DFT results

Compound	Space group	Method	Result
hexagonal Sn3Pt2IrY3	P-62m, #189	r2SCAN meta-GGA	unscreened plasma energy of the conduction electrons 3.59 eV; smallest eigenvalue of the unscreened plasma frequency tensor 3.06 eV; lowest volume plasmon energy Ep 14.93 eV; solar absorptance of an opaque sample 53 %; fraction of daylight transmitted by a 10-nm-thick film 25 %; width of the hyperbolic frequency range 0.00 eV
MgZn3Al12	P4/mmm	r2SCAN meta-GGA	unscreened plasma energy of the conduction electrons 10.33 eV; smallest eigenvalue of the unscreened plasma frequency tensor 9.97 eV; lowest volume plasmon energy Ep 15.45 eV; localized surface plasmon resonance quality factor −ε1/ε2 at 633 nm 1.1; solar absorptance of an opaque sample 11 %; fraction of daylight transmitted by a 10-nm-thick film 8 %
hexagonal Ir3NbY2	P6_3/mmc, #194	r2SCAN meta-GGA	unscreened plasma energy of the conduction electrons 3.46 eV; smallest eigenvalue of the unscreened plasma frequency tensor 3.38 eV; lowest volume plasmon energy Ep 13.77 eV; solar absorptance of an opaque sample 44 %; fraction of daylight transmitted by a 10-nm-thick film 20 %; width of the hyperbolic frequency range 0.00 eV
Mg2TiAl5	I4/mmm	r2SCAN meta-GGA	unscreened plasma energy of the conduction electrons 4.58 eV; smallest eigenvalue of the unscreened plasma frequency tensor 4.24 eV; lowest volume plasmon energy Ep 15.05 eV; localized surface plasmon resonance quality factor −ε1/ε2 at 633 nm 0.12; solar absorptance of an opaque sample 35 %; fraction of daylight transmitted by a 10-nm-thick film 13 %
tetragonal Al2RhFe	P4/mmm, #123	r2SCAN meta-GGA	unscreened plasma energy of the conduction electrons 3.31 eV; lowest volume plasmon energy Ep 20.40 eV; localized surface plasmon resonance quality factor −ε1/ε2 at 633 nm 0.50; solar absorptance of an opaque sample 41 %; fraction of daylight transmitted by a 10-nm-thick film 34 %; width of the hyperbolic frequency range 0.00 eV
tetragonal FeVNb2	P4/mmm, #123	r2SCAN meta-GGA	unscreened plasma energy of the conduction electrons 5.17 eV; lowest volume plasmon energy Ep 10.97 eV; localized surface plasmon resonance quality factor −ε1/ε2 at 633 nm 0.15; solar absorptance of an opaque sample 33 %; fraction of daylight transmitted by a 10-nm-thick film 15 %; width of the hyperbolic frequency range 0.00 eV
Pd2Pt3Ga8	Cmmm	r2SCAN meta-GGA	unscreened plasma energy of the conduction electrons 5.20 eV; smallest eigenvalue of the unscreened plasma frequency tensor 4.99 eV; lowest volume plasmon energy Ep 14.51 eV; localized surface plasmon resonance quality factor −ε1/ε2 at 633 nm 0.54; solar absorptance of an opaque sample 34 %; fraction of daylight transmitted by a 10-nm-thick film 29 %
orthorhombic GaIn4Ag8	Pmm2, #25	r2SCAN meta-GGA	unscreened plasma energy of the conduction electrons 6.21 eV; smallest eigenvalue of the unscreened plasma frequency tensor 5.01 eV; lowest volume plasmon energy Ep 9.70 eV; localized surface plasmon resonance quality factor −ε1/ε2 at 633 nm 1.7; solar absorptance of an opaque sample 17 %; fraction of daylight transmitted by a 10-nm-thick film 26 %
tetragonal Sn5In4Mg4	I4/m, #87	r2SCAN meta-GGA	unscreened plasma energy of the conduction electrons 6.30 eV; smallest eigenvalue of the unscreened plasma frequency tensor 6.12 eV; lowest volume plasmon energy Ep 12.30 eV; localized surface plasmon resonance quality factor −ε1/ε2 at 633 nm 1.6; solar absorptance of an opaque sample 14 %; fraction of daylight transmitted by a 10-nm-thick film 13 %
Sc3RhIn2	Cmmm	r2SCAN meta-GGA	unscreened plasma energy of the conduction electrons 2.87 eV; smallest eigenvalue of the unscreened plasma frequency tensor 2.42 eV; lowest volume plasmon energy Ep 12.86 eV; solar absorptance of an opaque sample 46 %; fraction of daylight transmitted by a 10-nm-thick film 29 %; width of the hyperbolic frequency range 0.00 eV
tetragonal GaNb4Ge	P4/mcc, #124	r2SCAN meta-GGA	unscreened plasma energy of the conduction electrons 3.71 eV; smallest eigenvalue of the unscreened plasma frequency tensor 3.03 eV; lowest volume plasmon energy Ep 19.28 eV; solar absorptance of an opaque sample 42 %; fraction of daylight transmitted by a 10-nm-thick film 19 %; width of the hyperbolic frequency range 0.00 eV
triclinic Ag2Te2Se3	P-1, #2	r²SCAN+rVV10	unscreened plasma energy of the conduction electrons 3.34 eV; smallest eigenvalue of the unscreened plasma frequency tensor 1.69 eV; lowest volume plasmon energy Ep 15.81 eV; localized surface plasmon resonance quality factor −ε1/ε2 at 633 nm 0.34; solar absorptance of an opaque sample 46 %
Fe6ZnGe	P-6m2	r2SCAN meta-GGA	unscreened plasma energy of the conduction electrons 4.36 eV; smallest eigenvalue of the unscreened plasma frequency tensor 3.82 eV; lowest volume plasmon energy Ep 17.03 eV; localized surface plasmon resonance quality factor −ε1/ε2 at 633 nm 0.09; solar absorptance of an opaque sample 39 %; fraction of daylight transmitted by a 10-nm-thick film 21 %
tetragonal ZnLa2	I4/mmm, #139	r2SCAN meta-GGA	unscreened plasma energy of the conduction electrons 4.02 eV; smallest eigenvalue of the unscreened plasma frequency tensor 3.51 eV; lowest volume plasmon energy Ep 11.15 eV; localized surface plasmon resonance quality factor −ε1/ε2 at 633 nm 0.20; solar absorptance of an opaque sample 36 %; fraction of daylight transmitted by a 10-nm-thick film 19 %
triclinic PdIr4B4	P-1, #2	r2SCAN meta-GGA	unscreened plasma energy of the conduction electrons 3.20 eV; smallest eigenvalue of the unscreened plasma frequency tensor 2.61 eV; lowest volume plasmon energy Ep 23.60 eV; solar absorptance of an opaque sample 50 %; fraction of daylight transmitted by a 10-nm-thick film 27 %; width of the hyperbolic frequency range 0.00 eV
BaSrCa2In2	P-3m1	r2SCAN meta-GGA	unscreened plasma energy of the conduction electrons 2.09 eV; smallest eigenvalue of the unscreened plasma frequency tensor 1.99 eV; lowest volume plasmon energy Ep 9.72 eV; localized surface plasmon resonance quality factor −ε1/ε2 at 633 nm 0.40; solar absorptance of an opaque sample 48 %; fraction of daylight transmitted by a 10-nm-thick film 42 %
PdAuAl4	P4/mmm	r2SCAN meta-GGA	unscreened plasma energy of the conduction electrons 7.96 eV; smallest eigenvalue of the unscreened plasma frequency tensor 7.88 eV; lowest volume plasmon energy Ep 2.57 eV; photon-energy span of the clear window above the plasmon 0.00 eV; localized surface plasmon resonance quality factor −ε1/ε2 at 633 nm 4.6; solar absorptance of an opaque sample 21 %
monoclinic Ga8ZnAg2	C2/m, #12	r2SCAN meta-GGA	unscreened plasma energy of the conduction electrons 5.85 eV; smallest eigenvalue of the unscreened plasma frequency tensor 5.14 eV; lowest volume plasmon energy Ep 13.03 eV; localized surface plasmon resonance quality factor −ε1/ε2 at 633 nm 0.65; solar absorptance of an opaque sample 24 %; fraction of daylight transmitted by a 10-nm-thick film 13 %
orthorhombic Ga6CuRh	Cmmm, #65	r2SCAN meta-GGA	unscreened plasma energy of the conduction electrons 6.21 eV; smallest eigenvalue of the unscreened plasma frequency tensor 4.87 eV; lowest volume plasmon energy Ep 14.69 eV; localized surface plasmon resonance quality factor −ε1/ε2 at 633 nm 0.60; solar absorptance of an opaque sample 31 %; fraction of daylight transmitted by a 10-nm-thick film 25 %
orthorhombic Cu2CoZr3	Cmmm, #65	r2SCAN meta-GGA	unscreened plasma energy of the conduction electrons 4.25 eV; smallest eigenvalue of the unscreened plasma frequency tensor 4.00 eV; lowest volume plasmon energy Ep 14.32 eV; localized surface plasmon resonance quality factor −ε1/ε2 at 633 nm 0.08; solar absorptance of an opaque sample 44 %; fraction of daylight transmitted by a 10-nm-thick film 31 %
tetragonal Ga5Au3Y2	P-4m2, #115	r2SCAN meta-GGA	unscreened plasma energy of the conduction electrons 5.25 eV; smallest eigenvalue of the unscreened plasma frequency tensor 4.49 eV; lowest volume plasmon energy Ep 13.67 eV; solar absorptance of an opaque sample 40 %; fraction of daylight transmitted by a 10-nm-thick film 22 %; width of the hyperbolic frequency range 0.00 eV
tetragonal Ga2Zn2Ba	I4/mmm, #139	r2SCAN meta-GGA	unscreened plasma energy of the conduction electrons 5.42 eV; lowest volume plasmon energy Ep 11.49 eV; solar absorptance of an opaque sample 41 %; fraction of daylight transmitted by a 10-nm-thick film 22 %; width of the hyperbolic frequency range 0.00 eV; average interband ε₂ between 800 and 2500 nm 20
orthorhombic ReSrO2N	Pmma, #51	r2SCAN meta-GGA	unscreened plasma energy of the conduction electrons 4.15 eV; smallest eigenvalue of the unscreened plasma frequency tensor 1.87 eV; lowest volume plasmon energy Ep 13.80 eV; solar absorptance of an opaque sample 51 %; width of the hyperbolic frequency range 1.07 eV
La2Pt4Ga3Bi	P-4m2	r2SCAN meta-GGA	unscreened plasma energy of the conduction electrons 4.34 eV; smallest eigenvalue of the unscreened plasma frequency tensor 2.19 eV; lowest volume plasmon energy Ep 12.75 eV; localized surface plasmon resonance quality factor −ε1/ε2 at 633 nm 0.58; solar absorptance of an opaque sample 39 %; fraction of daylight transmitted by a 10-nm-thick film 35 %